Calculated properties

## Ba3MoO6 (space group R-3)
DFT-r2SCAN results
elastic constant (C15): 6.5 GPa

## orthorhombic Nb-Co-Rh compound Nb2CoRh5 (space group Amm2, No. 38)
DFT-r2SCAN results
elastic constant (C44): 120 GPa
elastic constant (C55): 104 GPa
elastic constant (C66): 108 GPa

## tetragonal yttrium magnesium selenide Y4MgSe5 (space group I4/m, No. 87)
DFT-r2SCAN results
elastic constant (C16): 22.8 GPa

## tetragonal W-Ru-Pt compound W2RuPt (space group P4/mmm, No. 123)
DFT-r2SCAN results
elastic constant (C11): 467 GPa
elastic constant (C12): 298 GPa
elastic constant (C13): 220 GPa
elastic constant (C33): 545 GPa
elastic constant (C44): 220 GPa
elastic constant (C66): 288 GPa

## cubic iron platinum oxide Fe2Pt2O7 (space group Fd-3m, No. 227)
r2SCAN+U results
elastic constant (C11): 418 GPa
elastic constant (C12): 133 GPa
elastic constant (C44): 91.8 GPa

## CsSrNbS4 (space group P21/m)
r2SCAN+rVV10 results
remark: elastically unstable
elastic constant (C44): 6.8 GPa
elastic constant (C55): 10.6 GPa
elastic constant (C66): -5.0 GPa
elastic constant (C15): -10.1 GPa
elastic constant (C25): -0.3 GPa
elastic constant (C35): 1.0 GPa

## monoclinic nickel gold gallium oxide NiAu2GaO6 (space group C2/c, No. 15)
r2SCAN+U results
elastic constant (C11): 354 GPa
elastic constant (C12): 126 GPa
elastic constant (C13): 140 GPa
elastic constant (C22): 341 GPa
elastic constant (C23): 63.6 GPa
elastic constant (C33): 190 GPa

## rhombohedral Sc-Pt-Cu-Au compound Sc4Pt2CuAu (space group R-3m, No. 166)
DFT-r2SCAN results
elastic constant (C11): 188 GPa
elastic constant (C12): 104 GPa
elastic constant (C13): 96.4 GPa
elastic constant (C33): 169 GPa
elastic constant (C44): 39.4 GPa
elastic constant (C14): -8.9 GPa

## orthorhombic Y2Fe2Rh2IrB4 (space group Fmmm, No. 69)
DFT-r2SCAN results
elastic constant (C44): 103 GPa
elastic constant (C55): 104 GPa
elastic constant (C66): 101 GPa

## hexagonal zirconium gallium telluride Zr6GaTe2 (space group P-62m, No. 189)
DFT-r2SCAN results
elastic constant (C11): 181 GPa
elastic constant (C12): 108 GPa
elastic constant (C13): 75.5 GPa
elastic constant (C33): 177 GPa
elastic constant (C44): 58.6 GPa

## Cs2(H3PO4)(SeO4) (space group P21/c)
DFT-r2SCAN results
elastic constant (C46): 2.8 GPa

## monoclinic ordered Zr0.5Ti0.5S3 (space group Pm, No. 6)
r2SCAN+rVV10 results
elastic constant (C46): 0.9 GPa

## trigonal AgCu(BF4)2 (space group P-3m1, No. 164)
DFT-r2SCAN results
remark: elastically unstable
elastic constant (C11): 53.3 GPa
elastic constant (C12): 40.6 GPa
elastic constant (C13): 35.1 GPa
elastic constant (C33): 48.5 GPa
elastic constant (C44): -3.9 GPa
elastic constant (C14): -1.3 GPa

## orthorhombic Ca-Pb compound Ca2Pb (space group Pnma, No. 62)
DFT-r2SCAN results
elastic constant (C11): 36.2 GPa
elastic constant (C12): 23.1 GPa
elastic constant (C13): 16.2 GPa
elastic constant (C22): 62.0 GPa
elastic constant (C23): 28.1 GPa
elastic constant (C33): 60.7 GPa

## C6H15BaO13P3 (space group P-1)
r2SCAN+rVV10 results
elastic constant (C45): -1.9 GPa
elastic constant (C46): 0.9 GPa
elastic constant (C56): 2.0 GPa

## monoclinic Nb2PtSe2S4 (space group C2/m, No. 12)
r2SCAN+rVV10 results
elastic constant (C11): 44.5 GPa
elastic constant (C12): 12.8 GPa
elastic constant (C13): 22.6 GPa
elastic constant (C22): 171 GPa
elastic constant (C23): 35.8 GPa
elastic constant (C33): 176 GPa

## MgAgZnGa2 (space group Cmcm)
DFT-r2SCAN results
elastic constant (C11): 123 GPa
elastic constant (C12): 42.0 GPa
elastic constant (C13): 54.2 GPa
elastic constant (C22): 108 GPa
elastic constant (C23): 54.1 GPa
elastic constant (C33): 101 GPa

## NH4GaBP2O8(OH) (space group P21/c)
DFT-r2SCAN results
elastic constant (C46): 19.7 GPa

## triclinic strontium tin selenide SrSn4Se6 (space group P1, No. 1)
r2SCAN+rVV10 results
elastic constant (C44): 9.4 GPa
elastic constant (C55): 14.4 GPa
elastic constant (C66): 8.8 GPa
elastic constant (C14): -1.4 GPa
elastic constant (C15): 2.2 GPa
elastic constant (C16): -1.4 GPa

## orthorhombic ordered V3Ga0.5Al0.5 (space group Amm2, No. 38)
DFT-r2SCAN results
elastic constant (C44): 88.4 GPa
elastic constant (C55): 61.8 GPa
elastic constant (C66): 98.3 GPa

## monoclinic copper gallium molybdenum oxide CuGaMo2O8 (space group C2/c, No. 15)
DFT-r2SCAN results
elastic constant (C44): 61.5 GPa
elastic constant (C55): 74.2 GPa
elastic constant (C66): 34.7 GPa
elastic constant (C15): 9.6 GPa
elastic constant (C25): 11.4 GPa
elastic constant (C35): 2.8 GPa

## monoclinic C14H8ClCuN5O4 (space group Cc, No. 9)
r2SCAN+rVV10 results
elastic constant (C11): 23.6 GPa
elastic constant (C12): 17.1 GPa
elastic constant (C13): 12.2 GPa
elastic constant (C22): 31.2 GPa
elastic constant (C23): 16.0 GPa
elastic constant (C33): 17.6 GPa

## monoclinic ordered Hg0.5Zn0.5S (space group Cm, No. 8)
DFT-r2SCAN results
elastic constant (C11): 112 GPa
elastic constant (C12): 40.9 GPa
elastic constant (C13): 51.5 GPa
elastic constant (C22): 101 GPa
elastic constant (C23): 55.5 GPa
elastic constant (C33): 102 GPa

## ZrCo2Sn2 (space group Pmmn)
DFT-r2SCAN results
elastic constant (C11): 212 GPa
elastic constant (C12): 85.1 GPa
elastic constant (C13): 91.9 GPa
elastic constant (C22): 225 GPa
elastic constant (C23): 68.2 GPa
elastic constant (C33): 202 GPa